Simulation summary

Compound	Symmetry	Method	Result
tetragonal WNi2Zn3	P4/mmm, tetragonal	r2SCAN+rVV10	volume of the unit cell (6 atoms) 74.94 Å³
Ta3PtN	Pmmm	hybrid DFT (HSE06)	volume of the unit cell (5 atoms) 73.64 Å³
monoclinic Cs3CuF5	C2/c, monoclinic	DFT (r2SCAN)	volume of the unit cell 850.7 Å³; number of formula units Z 4
triclinic Ga3AlP2SbAs	P1, triclinic	DFT (PBEsol)	volume of the unit cell 363.5 Å³; number of formula units Z 2; volume per atom 22.72 Å³
tetragonal AuUSe	P4/nmm, tetragonal	DFT (PBE)	volume of the unit cell (Z = 2) 137.1 Å³; volume per atom 22.85 Å³
BaTiO3	P63/mmc	hybrid DFT (HSE06)	volume of the unit cell 146.9 Å³; number of formula units Z 2
NaK2F3	I4/mmm	DFT-LDA	volume of the unit cell 185.5 Å³; number of formula units Z 2
nickeline (NiAs)	-	SevenNet-l3i5 (machine-learned potential)	volume of the unit cell 57.82 Å³; number of formula units Z 2
orthorhombic Al3N2As	Cmc21, orthorhombic	DFT (PBEsol)	volume of the unit cell (Z = 4) 322.6 Å³
cubic LiPdPtAl	F-43m, cubic	DFT (PBEsol)	volume of the unit cell 210.6 Å³; number of formula units Z 4
monoclinic Sr2PbB3P3O15	C2, monoclinic	hybrid DFT (HSE06)	volume of the unit cell (48 atoms) 564.9 Å³; volume per atom 11.77 Å³
trigonal Ga2InN3	P3m1, trigonal	PBE+SOC	volume of the unit cell (6 atoms) 79.05 Å³
D022 VNi3	I4/mmm	DFT (r2SCAN)	volume of the unit cell 86.80 Å³; number of formula units Z 2
TiRuNiAl	F-43m	DFT-LDA	volume of the unit cell 204.0 Å³; number of formula units Z 4; volume per atom 12.75 Å³
orthorhombic BaSrCd4In2Ga2	Amm2, orthorhombic	DFT-LDA	volume of the unit cell 486.5 Å³; number of formula units Z 2
hexagonal Nb2CdC	P63/mmc, hexagonal	DFT (PBEsol)	volume of the unit cell (8 atoms) 123.3 Å³
MnGeSi2N5	Cm	DFT (r2SCAN)	volume of the unit cell 209.5 Å³; number of formula units Z 2
trirutile-type MgTa2O6	-	PET-OMat-S (machine-learned potential)	volume of the unit cell 211.3 Å³; number of atoms in the cell 18; volume per atom 11.74 Å³
monoclinic ZnCdAl4Se8	C2, monoclinic	PET-OMAD-S (machine-learned potential)	volume of the unit cell 683.4 Å³; number of formula units Z 2
cubic Li3TlPa4S12	Im-3, cubic	DFT (r2SCAN)	volume of the unit cell 974.8 Å³; number of atoms in the cell 40; volume per atom 24.37 Å³
orthorhombic Hf3Ti3In2	Pmm2, orthorhombic	PET-OMAD-S (machine-learned potential)	volume of the unit cell 155.4 Å³; number of formula units Z 1
orthorhombic CaCr2B6	Immm, orthorhombic	DFT (r2SCAN)	volume of the unit cell 166.9 Å³; number of formula units Z 2; volume per atom 9.270 Å³
orthorhombic BaSr3Zr2S4Te4	Amm2, orthorhombic	N12	volume of the unit cell 814.0 Å³; number of atoms in the cell 28; volume per atom 29.07 Å³
tetragonal Pd5Co2Sn	I4/mmm, tetragonal	hybrid DFT (HSE06)	volume of the unit cell 241.3 Å³; number of atoms in the cell 16
tetragonal Ca2OS	P-4m2, tetragonal	rev-vdW-DF2	volume of the unit cell (Z = 1) 69.71 Å³; volume per atom 17.43 Å³
orthorhombic AlZrZn2	Amm2, orthorhombic	BEEF-vdW	volume of the unit cell (Z = 2) 140.4 Å³
rhombohedral CoPt3Si8	R-3m, rhombohedral	DFT (PBE)	volume of the unit cell (hexagonal axes) 555.0 Å³; number of atoms in the cell 36; volume per atom 15.42 Å³
SrMg5Se2S4	C2	DFT (PBEsol)	volume of the unit cell (24 atoms) 476.4 Å³; volume per atom 19.85 Å³
AlInN2	Cm	DFT-LDA	volume of the unit cell 298.9 Å³; number of atoms in the cell 24
orthorhombic Ge2ZrTiO6	Amm2, orthorhombic	DFT (PBE)	volume of the unit cell 274.8 Å³; number of formula units Z 2
Ti2GaP3	P-6m2	PET-OMat-S (machine-learned potential)	volume of the unit cell 98.65 Å³; number of formula units Z 1
orthorhombic Y3AlO6	Cmc21, orthorhombic	hybrid DFT (HSE06)	volume of the unit cell (40 atoms) 519.2 Å³